Computed values

Within PBEsol, HfTa2TiN2 (Pm) is found to have a unit cell volume of 79.32 Å³ and a number of formula units Z of 1.
Hf₄CN₂ (Cccm) was studied in PET-OMat-S (machine-learned potential), where its cell volume equals 380.0 Å³ and its number of atoms in the cell equals 28.
Within SevenNet-l3i5 (machine-learned potential), KScSn2O6 (P4/mmm) is found to have a unit-cell volume of 131.9 Å³ and a number of atoms in the cell of 10.
Ba₂SrCu₆Ga₃ (C2/m) was studied in PBEsol, where its conventional cell volume equals 510.3 Å³, its number of formula units Z equals 2 and its volume per atom equals 21.26 Å³.